{"compound": "AlInAsP", "space_group": "Pmm2, orthorhombic", "system": "+1% [100] uniaxial strain", "method": "GGA-PBE", "calculated min. direct gap [eV]": 0.913}
{"compound": "Ba2B6O11", "space_group": "Pm, monoclinic", "method": "r²SCAN", "volume per atom [Å^3/atom]": 10.8}
{"compound": "Li3Al2H12B", "space_group": "Pnma, orthorhombic", "method": "r²SCAN", "mass per unit volume [g/cm^3]": 0.71, "decomposition energy ΔE_d (compound minus competing phases) [meV atom⁻¹]": 37, "cohesion energy [eV atom⁻¹]": 2.80}
{"compound": "PbAgOBr", "space_group": "P4/nmm, tetragonal", "method": "HSE06+D3", "volume per atom [Å^3/atom]": 25.3}
{"compound": "cubic rubidium sulfide", "system": "P = 4 GPa", "method": "GGA-PBEsol", "min. optical phonon freq. at Γ (imag. as negative) [1/cm]": 102.6, "mean κ_lat (T = 300 K) [W m⁻¹ K⁻¹]": 4.695, "average lattice thermal conductivity of the isotopically pure crystal at room temperature [W m⁻¹ K⁻¹]": 4.737}
{"compound": "YHf2B6", "space_group": "R-3m", "method": "PET-OMAD-S (machine-learned potential)", "ΔE_f [eV atom⁻¹]": -0.90}
{"compound": "Hf", "space_group": "P6/mmm", "method": "GGA-PBEsol", "ρ(300 K) [μΩ-cm]": 32.3, "experiment": "Hf (hcp, P63/mmc): resistivity 35.1 μΩ cm (298 K)"}
{"compound": "B2AsSb", "space_group": "R3m, rhombohedral", "method": "LDA", "m_e* [m_0]": 0.29}